First-principles data

beta′-AgZn(111) surface, outermost layer half a layer of Ag, subsurface Zn by r2SCAN → surface relaxation Δz of the outer Ag atoms (relative to the slab center, outward positive) -0.29 Å
HfTiNi2Ge4 [P4mm] by HSE06 → calculated bandgap 0.00 eV
monoclinic Sr3Sc2Bi4 [C2/m] by HSE06 → calculated minimum vertical gap between the valence and conduction bands 0.99 eV, calculated E_gap with SO coupling 0.50 eV, calculated direct band gap with SOC 0.92 eV
hexagonal Pt3Rh [P-6m2], at the lattice parameters of Pt3Au by HSE06 → calculated bandgap 0.00 eV
BaTeS3 [Pnma], at 300 K by r2SCAN+rVV10 → 50% thermal conductivity accumulation frequency at 100 nm grain size 39 1/cm, 90% thermal conductivity accumulation frequency at 100 nm grain size 214 1/cm
PbCrO(BO3) [Pnma] by r2SCAN+U → Pb 6s orbital occupancy per atom 1.7, Pb 6s-band center vs. VBM (occupied states) -6.34 eV, Pb 6p orbital occupancy per atom 1.0, Pb 6p-band center vs. VBM (occupied states) -3.65 eV, Cr 3d orbital occupancy per atom 4.1, Cr 3d-band center vs. VBM (occupied states) -2.44 eV
orthorhombic Y4Bi3Se [Cmmm] by r2SCAN+rVV10 → mean Y Bader volume 17.2 Å3, mean Bi Bader volume 43.4 Å3, mean Se Bader volume 35.6 Å3
Au2Zn3Cu3 [Pmmn], 2 + 2 superlattice by PET-OMat-S (machine-learned potential) → atomic volume 14.4 Å³ per atom
Zn6O(BO3)3(OH) [R3c] by r2SCAN → electron band mass 0.45 mₑ
trigonal MnNi3Ga2 [P-3m1], (0001) biaxial strain, ε∥ = +1.5%, ε⊥ = 0 by PBEsol+SOC → electronic DOS in a window of about ±0.2 eV centered on the Fermi energy 0.621 states/eV per atom, largest single-site spin moment (m_max) 3.411 Bohr magnetons, maximum magnitude of the site-projected orbital moment 0.014 Bohr magnetons
orthorhombic Ta5Rh [Cmmm] by r2SCAN → CIE L* 82, a* value -1, color parameter b* 4, C* (CIELAB color) 4
cubic LaAc3Al4O12 [Im-3m] by HSE06 → total magnetic moment per atom 0.00 μB/atom
triclinic Cu7Zn4Ge [P-1] by r2SCAN → main component Vzz of the EFG tensor at Ge 1.65 ×10²¹ V/m², (Vxx − Vyy)/Vzz at the Ge site 0.34, Ge quadrupolar coupling constant CQ (absolute value) 7.81 MHz, highest Ge NQR frequency 1.29 MHz
tetragonal Sc4Ag3Sn [P4/mmm] by r2SCAN → interband contribution to ε2 at 3 eV 8.5, interband contribution to ε2 at 5 eV 8.4
tetragonal Bi2OS2 [P4/nmm], biaxially strained by -3% in the (110) plane by r2SCAN+D3(BJ) (remark: without LO-TO splitting) → highest Γ-point phonon frequency 499 1/cm
orthorhombic nickel(II) chromate [Cmcm], T = 300 K by r2SCAN+U → size of cubic forces relative to harmonic forces in per cent for classical thermal motion 14, percentage of the inverse lifetime of heat-carrying phonons due to four-phonon collisions 5, wave-like tunneling share of κL in percent 2